SrCaFe(PO4)2 in P-1, No. 2, evaluated at temperature T = 300 K; r²SCAN+U; frequency below which heat is carried in 100 nm grains (50%) 59 cm-1; frequency below which heat is carried in 100 nm grains (90%) 183 cm-1
CuAg6Zn5 in Immm, No. 71; r2SCAN meta-GGA; colour CIELAB (L*) 87; colour CIELAB (a*) 7; colour CIELAB (b*) 7; colour CIELAB (C*) 10
(SOF3)(BF4) in P3m1; rev-vdW-DF2; formation energy -2.03 eV per atom
PbHgPuBr6 in P312, No. 149; r²SCAN+rVV10 shifted to the HSE06 gap; refractive index at long wavelengths 2.39; electronic permittivity 5.73; refractive index at 589 nm 1.85; birefringence at long wavelengths 0.141; birefringence at 589 nm 0.236; onset of direct absorption at 1 per μm 1.00 eV
C4H15N5O5S in P-1, No. 2; r²SCAN+rVV10; electron mass (at 17° from b) 4.6 m_e; electron mass (at 19° from the normal to the ab plane) 13 m_e
HfNb2Mo in Immm; r2SCAN meta-GGA; mean Bader basin volume (Hf) 15.7 Å³; mean Bader basin volume (Nb) 18.2 Å³; mean Bader basin volume (Mo) 20.9 Å³
Pt2AgAu4 in P1; r2SCAN meta-GGA; states at Fermi level with spin-orbit coupling 0.38 per eV per atom
Rb2PdS2 in Immm, No. 71, +1% [100] uniaxial strain, lateral dimensions fixed; r²SCAN+SOC; energy relative to the unstrained cell 0.847 meV/atom; uniaxial stress, positive in tension 1.017 GPa
8H-carborundum in P6_3mc, No. 186; DD-PBE0; calculated smallest direct gap 3.833 eV; vs measured: SiC (3C, F-43m): smallest direct gap = 6.0 eV (298 K)
GaTeCl in Pnnm, holes; r²SCAN with spin–orbit coupling; Seebeck coefficient at 300 K (doping 1e+18 per cm³) 441 μV/K; Seebeck coefficient at 300 K (doping 1e+19 per cm³) 250 μV/K; Seebeck coefficient at 300 K (doping 1e+20 per cm³) 99 μV/K; Seebeck coefficient at 300 K (doping 1e+21 per cm³) 41 μV/K
DyHg in Pm-3m; r2SCAN meta-GGA; plasma frequency 4.77 eV; rms Fermi velocity 5.59 ×10⁵ m/s; resistivity times mean free path 12.8 ×10⁻¹⁶ Ω m²
AgInGeS4 in I-4, No. 82, evaluated at temperature T = 300 K; r²SCAN+rVV10; cubic forces at classical thermal displacements percent of harmonic 19; four phonon percent of heat carrying phonons scattering 24; tunnelling percent of conductivity 4
Hg2SiF5 in Cm, No. 8; r²SCAN+rVV10; elastic constant (C11) 64.0 GPa; elastic constant (C12) 25.9 GPa; elastic constant (C13) 12.3 GPa; elastic constant (C22) 35.6 GPa; elastic constant (C23) 24.3 GPa; elastic constant (C33) 29.1 GPa
CuICl in P-1, No. 2; HSE06 hybrid DFT; calculated band gap 1.74 eV
CaMgBiH in P4/nmm, No. 129; HSE06 hybrid DFT; calculated band gap 0.53 eV
Na2Ba6Si4O15 in P2_1/c, No. 14; r2SCAN meta-GGA; field gradient Vzz (Na) 1.25 ×10²¹ V/m²; field gradient's asymmetry (Na) 0.54; quadrupole coupling size (Na) 3.16 MHz; highest NQR line (Na) 1.65 MHz